Calculated properties

Ga<sub>4</sub>Pd<sub>4</sub>Zr<sub>3</sub> [Immm] was studied in r²SCAN, where its reflectivity at 450 nm equals 51 %, its reflectivity at 550 nm equals 56 %, its reflectivity at 633 nm equals 59 % and its reflectivity at 650 nm equals 59 %.

Electrons in the conduction band of chernovite (yttrium orthoarsenate) was studied in r2SCAN + spin-orbit coupling, where its S at carrier concentration 1e+18 cm⁻³ and T = 900 K equals -547 μV K⁻¹, its S at carrier concentration 1e+19 cm⁻³ and T = 900 K equals -350 μV K⁻¹ and its S at carrier concentration 1e+20 cm⁻³ and T = 900 K equals -168 μV K⁻¹.